Simulation summary

Within PET-OMAD-S (machine-learned potential), C4Nb3Si2Ti3 (P3m1, trigonal) is found to have a unit-cell volume (12 atoms) of 147.7 Å³.

Al2BaGaMg (F222, orthorhombic) was studied in OFR2, where its unit cell volume equals 482.9 Å³ and its number of atoms in the cell equals 20.

NaSSeTl (I212121, orthorhombic) was studied in LDA, where its conventional cell volume equals 455.1 Å³ and its number of atoms in the cell equals 16.

tetragonal strontium stannate (I4/mcm, tetragonal) was studied in PBEsol, where its volume of the unit cell equals 265.3 Å³, its number of formula units Z equals 4 and its volume per atom equals 13.27 Å³.

Within MACE-MPA-0+D3(BJ) (machine-learned potential), HfZrTi2S8 (Pm) is found to have a cell volume of 220.6 Å³ and a number of atoms in the cell of 12.

La2Pd3Sb4Zn (P-4m2, tetragonal) was studied in r2SCAN, where its volume of the unit cell (Z = 1) equals 231.7 Å³ and its volume per atom equals 23.17 Å³.

Within MS2, cubic germanium selenide is found to have a volume of the unit cell (Z = 4) of 172.9 Å³ and a volume per atom of 21.61 Å³.

FeNbO4 (iron(III) niobate) (Cmmm, orthorhombic) was studied in mBEEF (remark: not the ground state), where its unit-cell volume (Z = 2) equals 133.8 Å³.

Within r2SCAN, BiOF (bismuth oxyfluoride) (Pbcm, orthorhombic) is found to have a cell volume (12 atoms) of 177.1 Å³.

Within r2SCAN+U, Sr2CuO2Cl2 (I4/mmm) is found to have a cell volume V of 247.8 Å³, a number of atoms in the cell of 14 and a volume per atom of 17.70 Å³.

CuPt-ordered InP0.5As0.5 was studied in GFN1-xTB (tight binding), where its conventional cell volume (hexagonal axes, 12 atoms) equals 326.9 Å³ and its volume per atom equals 27.24 Å³.

Within r2SCAN+rVV10, BaCl6Ir (C2/c, monoclinic) is found to have a cell volume V (32 atoms) of 839.4 Å³.

ClF5Si2 (I4mm, tetragonal) was studied in LDA (remark: doubtful: it relaxed to a cell whose proportions differ from the given one's by over 8%), where its cell volume (Z = 2) equals 282.6 Å³ and its volume per atom equals 17.66 Å³.

In4PAs2Sb (R3m) was studied in GFN1-xTB (tight binding), where its unit cell volume (hexagonal axes) equals 698.7 Å³ and its number of formula units Z equals 3.

Nb3O15TeTl11 (R3, rhombohedral) was studied in HSE06, where its unit cell volume (hexagonal axes) equals 2194 Å³, its number of formula units Z equals 3 and its volume per atom equals 24.38 Å³.

BeTe2Zn (I-42d, tetragonal) was studied in r2SCAN, where its volume of the conventional unit cell equals 407.1 Å³ and its number of formula units Z equals 4.

Within HSE06, AsGaIn5NP4 (R3, rhombohedral) is found to have a cell volume (hexagonal axes, Z = 3) of 833.5 Å³.

NaBiV2O6 (P1) was studied in PBE+U, where its unit cell volume (Z = 1) equals 117.6 Å³.

Within r2SCAN, Co3Ru3Al5Ge (Cmm2) is found to have a volume of the conventional unit cell of 296.7 Å³, a number of formula units Z of 2 and a volume per atom of 12.36 Å³.

Within r2SCAN, Ir2MnSc2Sn (P-3m1, trigonal) is found to have a cell volume V (6 atoms) of 103.6 Å³.

Within r2SCAN, Cu2Gd2H2In (P4/mbm, tetragonal) is found to have a volume of the unit cell (Z = 2) of 222.0 Å³.

InBAs2 (P-4m2) was studied in r2SCAN, where its unit cell volume (Z = 1) equals 81.37 Å³ and its volume per atom equals 20.34 Å³.

Within HSE06, CaMn2Sn2 (I4/mmm, tetragonal) is found to have a unit cell volume of 248.3 Å³ and a number of formula units Z of 2.

Within r2SCAN, hexagonal delafossite CuO2Sc is found to have a conventional cell volume of 101.7 Å³, a number of formula units Z of 2 and a volume per atom of 12.71 Å³.

LaCuGe (P63/mmc) was studied in r2SCAN, where its volume of the unit cell (6 atoms) equals 132.0 Å³.

CaCoH6K (F-43m, cubic) was studied in PET-OMat-S+D3(BJ) (machine-learned potential), where its volume of the unit cell equals 379.3 Å³ and its number of formula units Z equals 4.

Within r2SCAN+rVV10, CoS3Sb (C2/m, monoclinic) is found to have a conventional cell volume (Z = 4) of 398.5 Å³.

SbSc4Te3 (I4/mmm, tetragonal) was studied in r2SCAN+rVV10, where its volume of the conventional unit cell equals 402.6 Å³, its number of formula units Z equals 2 and its volume per atom equals 25.16 Å³.

Within r2SCAN, AuBe5-type ZrNi5 (F-43m) is found to have a cell volume V (Z = 4) of 293.8 Å³.

Within r2SCAN, Ti2Zn2Al (Cmmm) is found to have a conventional cell volume of 154.3 Å³, a number of formula units Z of 2 and a volume per atom of 15.43 Å³.

Within r2SCAN, CMn2SiTh (Cmcm, orthorhombic) is found to have a conventional cell volume of 314.2 Å³ and a number of atoms in the cell of 20.

Within PBEsol, PdPt3S4Se4 (P-1, triclinic) is found to have a unit cell volume of 255.7 Å³, a number of atoms in the cell of 12 and a volume per atom of 21.31 Å³.